Computed values

r2SCAN meta-GGA gives Na2Cu7O2(SeO3)4Cl4 in P-1 a total magnetic moment of 3.00 μB per formula unit.
r2SCAN meta-GGA predicts that ZnGa2O4 (zinc gallate) in R-3 has a total magnetic moment of 0.00 μB per formula unit.
MS-PBEl gives Sr2FeNbO6 in C2/m (remark: not the ground state) a total magnetic moment of 1.0 μB per formula unit.
r2SCAN meta-GGA predicts that LiH in Fm-3m has a total magnetic moment of 0.00 μB per formula unit.